Computed values

Within r2SCAN, monoclinic Ga2O3 is found to have a density of 5.93 g/cm³ and a cohesive energy of 4.93 eV/atom. In the lab, it shows a density of 5.88 g/cm³ (β, X-ray density) and a cohesive energy of 4.94 eV per atom (heats of formation).
strontium rhodium boride (SrRh2B2) [Fddd, no. 70] was studied in PBEsol, where its density equals 7.07 g/cm³, its energy above competing phases equals -11 meV/atom and its states at Fermi level equals 0.19 per eV per atom.
Within r2SCAN, intermetallic Mg5NiPt6 [Immm, no. 71] is found to have a density of 12.45 g/cm³, an energy above competing phases of 22 meV/atom, a cohesive energy of 4.71 eV/atom and a states at Fermi level of 0.34 per eV per atom.
YOF [C2/c, no. 15] was studied in r2SCAN, where its density equals 5.09 g/cm³, its energy above competing phases equals 35 meV/atom and its cohesive energy equals 6.77 eV/atom. In the lab, YOF (phase not stated) shows a density of 5.18 g/cm³.